Calculated properties

crystal; symmetry; functional; computed least direct gap [eV]
SrCr3(P2O7)2; P21/c; HSE; 3.85